Simulation summary

Q: What does r2SCAN give for Y3NiSi3 [Imm2]?
A: The site moments (Ni) is -0.04 μB.

Task: estimate the r2SCAN+rVV10 result for RbEu2Br5 [I4/mcm].
Answer: site moments (Eu) 6.90 μB

Q: What does r2SCAN give for MnCuAl2 [P4/mmm]?
A: The site moments (Mn) is 3.05 μB, the site moments (Cu) is -0.03 μB and the site moments (Al) is -0.08 μB.

Task: estimate the r2SCAN result for Pu(PO4)F [Pnma].
Answer: site moments (Pu) 3.54 μB

Task: estimate the r2SCAN+rVV10 result for PuHI [P4/nmm].
Answer: site moments (Pu) 4.81 μB and site moments (H) 0.04 μB

Q: What does r2SCAN give for La4AuSn [P21/m]?
A: The site moments (Sn) is -0.03 μB.

Task: estimate the r2SCAN result for Fr2TcF6 [Fm-3m].
Answer: site moments (Tc) 1.72 μB and site moments (F) 0.07 μB

Q: What does r2SCAN+U+rVV10 give for KMn2SnBr8 [P-3]?
A: The site moments (Mn) is 4.33 μB and the site moments (Sn) is -0.20 μB.

Task: estimate the r2SCAN+rVV10 result for K3TlPu2Se6 [C2/m].
Answer: site moments (Pu) 4.26 μB

Q: What does r2SCAN give for Sc4CBi2 [I4/mmm]?
A: The site moments (C) is -0.06 μB.

Task: estimate the r2SCAN result for EuZnB5O10 [P21/c].
Answer: site moments (Eu) 5.96 μB

Task: estimate the r2SCAN+U result for Ba3Mn2ScO9 [P-3m1].
Answer: site moments (Mn) 2.54 μB

Task: estimate the r2SCAN+U result for InTiF4 [C2/c].
Answer: site moments (Ti) 0.72 μB

Task: estimate the r2SCAN+U result for BeMnPaO5 [C2/c].
Answer: site moments (Mn) 3.30 μB

Q: What does r2SCAN give for Ni9IrGe2 [P4/mmm]?
A: The site moments (Ir) is 0.80 μB.

Task: estimate the r2SCAN result for Sc2CoPd [P4/mmm].
Answer: site moments (Sc) -0.16 μB, site moments (Co) 1.40 μB and site moments (Pd) 0.05 μB